Simulation summary

RbBa4Sb3O [I4/mcm] by r2SCAN+rVV10 -> calculated EP at the smallest direct gap 0.04 eV, calculated optical absorption edge minus bandgap 0.49 eV
double perovskite LiO6ReSr2 [Fm-3m] by DFT-r2SCAN -> calculated EP at the smallest direct gap 0.00 eV
BaThTe4 [P21], gap: G0W0, wavelength: 1064, thickness: 500 by r2SCAN+rVV10 -> calculated EP at the smallest direct gap 1.35 eV
As2O3 [Fdd2], gap: HSE06, wavelength: 589, thickness: 500 by r2SCAN+D4 -> calculated EP at the smallest direct gap 0.18 eV